DFT results

[HSE06+D3] α-dysprosium sesquisulfide: formation energy = -2.5 eV per atom
[GFN1-xTB (tight binding)] Ga4NP2As in Cm, -1.2% biaxial strain in the (001) plane: lowest optical phonon at the zone centre (negative if imaginary) = 59.13 cm⁻¹
[r2SCAN + SOC] alpha-silver gallate, n-type conduction (remark: The undoped crystal's own electrons and holes change the coefficient by 10 μV/K or more up to 10¹⁸ per cm³ at 900 K, and the second set's often at heavier doping and lower temperature too. Those values hang on the gap, and on giving electrons and holes the same relaxation time. r2SCAN usually makes a gap too narrow. HSE06 gives these bands a gap of 2.01 eV): Seebeck coefficient at 300 K (doping 1e+18 per cm³) = -367 μV/K, Seebeck coefficient at 300 K (doping 1e+19 per cm³) = -180 μV/K, Seebeck coefficient at 300 K (doping 1e+20 per cm³) = -54 μV/K
[r2SCAN+rVV10] DyIBr2 in C2/m: field gradient Vzz (I) = -15.0 ×10²¹ V/m², field gradient's asymmetry (I) = 0.08, quadrupole coupling size (I) = 249 MHz, highest NQR line (I) = 74.6 MHz, field gradient Vzz (Br) = -9.19 ×10²¹ V/m², field gradient's asymmetry (Br) = 0.24
[r2SCAN+rVV10] Pm-3m thallium chloride (110)/R-3c tellurium trioxide (01-12) interface: work of separation = 0.853 J/m², shortest distance across = 2.38 Å, interface dipole = -2.19 eV
[r2SCAN meta-GGA] Ruddlesden–Popper La4Co3O10 in P2_1/c: computed band gap = 0.0 eV
[r2SCAN meta-GGA] Y2CoAs in Amm2: shear modulus = 54.0 GPa, Young's modulus = 133 GPa, Poisson ratio = 0.23, density = 5.98 g/cm³, hydrostatic bulk modulus = 81.5 GPa, universal anisotropy index = 0.29
[r2SCAN+U] AgNiAlF6 in P-31c: rms displacement at 298 K (F, c) = 0.138 Å, rms displacement at 298 K (F, perpendicular to c) = 0.117 Å
[r2SCAN+SOC] BaAu4As2(1 0 0) slab in C2/m, 12.0 Å film: density of states within about 0.2 eV of the Fermi level = 0.187 states/eV per atom
[GGA-PBEsol] Ga2PAs in P-1: volume = 18 Å³ per atom
[DFT-LDA] CaFeTeO6 in P312, neutral native Ca interstitial, 27-atom cell: net spin moment of the cell = 4.001 μB, largest spin moment on one atom = 1.217 μB
[r2SCAN meta-GGA] Y2Ru2Zn in C2/c: formation energy = -0.3 eV per atom
[GGA-PBEsol] Y2O3 in R-3c: density = 5.25 g/cm³, energy above competing phases = 51 meV/atom [observed: Y2O3 (cubic, Ia-3): density 5.03 g/cm³ (theoretical density)]
[HISS] Gd2SCl4(0 0 1) slab in C2/c, 10.3 Å film: surface ionization energy = 8.8 eV
[r2SCAN+U] SmMn(SeO3)2Cl in P-1: hole mass (at 9° from b) = 5.4 m_e, hole mass (at 8° from [10−1]) = 14 m_e
[r2SCAN meta-GGA] DyNi4Cd in F-43m (remark: metallic, and in good metals electrons carry most of the heat): bulk over shear modulus = 2.15, longitudinal sound speed = 4.88 km/s, transverse sound speed = 2.61 km/s, mean sound speed = 2.92 km/s, Debye temperature = 360 K, minimum lattice thermal conductivity = 0.97 W/(m K)